Computed values

[r2SCAN meta-GGA] TiTe [Pnma]: formation energy per atom = -0.78 eV/atom
[r2SCAN meta-GGA] Zr8Cu [I4/mmm]: plasma energy = 2.90 eV, root mean square (RMS) electron velocity on the Fermi surface = 2.36 ×10⁵ m/s, electrical resistivity times electron MFP = 15.3 ×10⁻¹⁶ Ω m², minimum unscreened plasma frequency = 2.81 eV, highest plasma frequency ωp in any direction = 3.06 eV, ρ × λ (best axis) = 13.3 ×10⁻¹⁶ Ω m²